We ran r2SCAN+rVV10 with HSE06 band edges on Rb3AuO(110) (Pm-3m) on RbSmO2(10-14) (R-3m) (remark: 4f levels left out) and found that its valence offset (film less substrate) is 1.44 eV and its conduction offset (film less substrate) is -2.47 eV.
When Sr4InS5 (I4) is calculated with r2SCAN+rVV10, the shear modulus is 30.6 GPa, the Young's modulus is 77.2 GPa, the Poisson ratio is 0.26, the density is 3.93 g/cm³, the hydrostatic bulk modulus is 53.7 GPa and the universal anisotropy index is 0.77.
When InxGa1−xAs (x = 0.4375)/Al0.5Ga0.5As0.625Sb0.375 on In0.4375Ga0.5625As(001) is calculated with HSE06 with spin–orbit coupling, the electron barrier from the first layer into the second is 0.861 eV, the hole barrier from the first layer into the second is -0.0983 eV, the calculated first layer's gap is 0.710 eV and the calculated second layer's gap is 1.47 eV.
When WRh6Sn (P4/mmm) is calculated with r2SCAN meta-GGA, the mean Bader basin volume (W) is 12.8 Å³, the mean Bader basin volume (Rh) is 14.9 Å³ and the mean Bader basin volume (Sn) is 14.5 Å³.
We ran r2SCAN+rVV10 on Ca2LaCBi (P4/mmm) and found that its states at Fermi level with spin-orbit coupling is 0.32 per eV per atom.
We ran r2SCAN+rVV10 on Sr2SnSe3 (C2/c) and found that its gap slope with pressure is -93.8 meV/GPa, its calculated gap slope with log volume is 4.20 eV, its calculated least direct gap slope with log volume is 4.29 eV and its hydrostatic bulk modulus is 44.8 GPa.
We ran PET-MAD-S 1.6 (machine-learned potential) on ZnCdBr4 (P2221) and found that its lowest optical phonon at the zone centre (negative if imaginary) is 26.34 cm⁻¹.
When CsOsWO6 (Imma) is calculated with r2SCAN shifted to the HSE06 gap, the refractive index at 589 nm (along a) is 3.73, the refractive index at 589 nm (along b) is 2.56 and the refractive index at 589 nm (along c) is 2.76.
We ran HSE06 hybrid DFT on PrBiO3 (R3c) (remark: 4f levels left out) and found that its calculated least direct gap is 4.47 eV and its calculated band gap with spin-orbit coupling is 3.87 eV.
We ran r2SCAN+D3(BJ) on an In-for-Sn substitution (site 2 of 4) in Sn4S7Te (Pm) (In doping level: 25%) (remark: doubtful: the average over energy may be far from the value at the Fermi level itself, and can even change the other way) and found that its density of states within about 0.4 eV of the Fermi level is 0.226 states/eV per atom.
We ran r2SCAN meta-GGA on Ti2Co2Cu2PbAl (P-4m2) (at the lattice parameters of Ti2Co2Cu2GaAl) and found that its mean distance to the nearest neighbour is 2.498 Å and its mean distance from the Pb site to its 8 nearest neighbours is 2.631 Å.
We ran PET-MAD-S 1.6 (machine-learned potential) on Li2PbGeS3Se (Cm) ((010) plane strained biaxially by -2%) and found that its energy relative to the unstrained cell is 4.189 meV/atom and its mean in-plane stress, positive in tension is -1.549 GPa.